C₅H₈BrIN₂OS (P1̄, No. 2) | r2SCAN+rVV10 | energy above the hull (EAH): 192 meV/atom | cohesion energy: 4.25 eV per atom | mass per unit volume: 2.40 g cm⁻³ | energy of formation including the spin-orbit interaction: -0.264 eV per atom
TeO₃ (Pnma, No. 62) | DFT-r2SCAN | energy above the hull (EAH): 17 meV/atom | cohesion energy: 3.61 eV per atom | mass per unit volume: 6.18 g cm⁻³ | energy of formation including the spin-orbit interaction: -0.896 eV per atom; vs measured: TeO3 (R-3c): formation enthalpy = -348 kJ/mol (298 K); TeO3 (amorphous): density = 5075 kg/m³
Rb2CoO4 (Pnma) | r2SCAN+U | energy above the hull (EAH): 156 meV/atom | mass per unit volume: 3.85 g cm⁻³
SrBiSbO₆ (P3̄1c, No. 163) | DFT-r2SCAN | energy above the hull (EAH): 14 meV/atom | cohesion energy: 4.41 eV per atom | mass per unit volume: 6.21 g cm⁻³ | energy of formation including the spin-orbit interaction: -1.728 eV per atom
La₂MgN₂Cl₂ (I4/mmm, No. 139) | DFT-r2SCAN | energy above the hull (EAH): 45 meV/atom | cohesion energy: 5.03 eV per atom | mass per unit volume: 5.10 g cm⁻³
SiO₂ (Cmc2₁, No. 36) | DFT-r2SCAN | energy above the hull (EAH): 13 meV/atom | cohesion energy: 6.46 eV per atom | mass per unit volume: 1.94 g cm⁻³; vs measured: SiO2 (phase not stated): density = 2.65 g/cm³ (crystalline); SiO2 (α-quartz, P3121): cohesive energy = 6.41 eV per atom
KAgPO4 (Pna21) | DFT-r2SCAN | energy above the hull (EAH): 11 meV/atom | cohesion energy: 4.45 eV per atom | mass per unit volume: 3.81 g cm⁻³
NaCuRe₂O₈ (C2/m, No. 12) | DFT-r2SCAN | energy above the hull (EAH): 78 meV/atom | cohesion energy: 5.20 eV per atom | mass per unit volume: 5.35 g cm⁻³ | energy of formation including the spin-orbit interaction: -1.620 eV per atom
TlSr2YCl8 (P2/m) | r2SCAN+rVV10 | energy above the hull (EAH): 84 meV/atom | cohesion energy: 4.26 eV per atom | mass per unit volume: 3.30 g cm⁻³ | energy of formation including the spin-orbit interaction: -2.490 eV per atom
C₂₀H₁₃ClN₂O₃S (P1̄, No. 2) | r2SCAN+rVV10 | energy above the hull (EAH): 346 meV/atom | cohesion energy: 5.22 eV per atom | mass per unit volume: 1.58 g cm⁻³
C₁₅H₁₅N₃O₅ (P1̄, No. 2) | r2SCAN+rVV10 | energy above the hull (EAH): 183 meV/atom | cohesion energy: 5.04 eV per atom | mass per unit volume: 1.54 g cm⁻³
CaMnGe2O7 (C2) | r2SCAN+U | energy above the hull (EAH): 84 meV/atom | mass per unit volume: 4.51 g cm⁻³